Simulation summary

| Crystal | Symmetry | Functional | Result |
|---|---|---|---|
| LiTl2MnBr5 | Cmc21 | r2SCAN+U+rVV10 | EFG V_zz (Li) 0.091 ×10²¹ V/m²; EFG asymmetry (Li) 0.52; magnitude of the Li quadrupole coupling constant 0.088 MHz; highest zero-field quadrupole resonance frequency of the Li nuclei 0.046 MHz; EFG V_zz (Mn) -1.84 ×10²¹ V/m²; EFG asymmetry (Mn) 0.90 |
| Ag₃Zn₂In | Pmmn, #59 | r²SCAN | EFG V_zz (Zn) 2.66 ×10²¹ V/m²; EFG asymmetry (Zn) 0.59; magnitude of the Zn quadrupole coupling constant 7.83 MHz; highest zero-field quadrupole resonance frequency of the Zn nuclei 2.22 MHz; EFG V_zz (In) -3.26 ×10²¹ V/m²; EFG asymmetry (In) 0.40 |
| SrRhGe3 | I4mm | r²SCAN | EFG V_zz (Sr) 1.23 ×10²¹ V/m²; EFG asymmetry (Sr) 0.00; magnitude of the Sr quadrupole coupling constant 9.09 MHz; highest zero-field quadrupole resonance frequency of the Sr nuclei 1.51 MHz; EFG V_zz (Rh) -1.16 ×10²¹ V/m²; EFG asymmetry (Rh) 0.00 |
| Cs₃PbCo₂F₉ | P3̄m1, #164 | r2SCAN+U | EFG V_zz (Pb) -3.74 ×10²¹ V/m²; EFG asymmetry (Pb) 0.00; EFG V_zz (Co) 8.73 ×10²¹ V/m²; EFG asymmetry (Co) 0.00; magnitude of the Co quadrupole coupling constant 88.7 MHz; highest zero-field quadrupole resonance frequency of the Co nuclei 19.0 MHz |